First-principles data

compound, symmetry, method, result
NiIrO4, "I4_1md, No. 109", r²SCAN, maximum on-site magnetic moment 1.07 μ_B; saturation magnetization 0.20 T; unsigned degree of spin polarisation at EF 19 %; energetic preference for ferromagnetism over the lowest-lying alternative ordering 15 meV per magnetic atom
SrCaNi10, Pmmm, r²SCAN, "ωp 4.05 eV; root-mean-square Fermi velocity 3.13 ×10⁵ m/s; product of resistivity and mean free path 11.5 ×10⁻¹⁶ Ω m²; ωp,min 3.81 eV; largest principal value of ωp 4.44 eV; product of resistivity and electron mean free path along the most favourable axis 9.01 ×10⁻¹⁶ Ω m²"